Calculated properties

rubidium superoxide, film with its surfaces parallel to the (100) planes, about 10 Å thick, with Cs for the outermost Rb by DFT (PBEsol) → D(E) averaged from about 0.2 eV below to about 0.2 eV above EF 1.915 states/eV per atom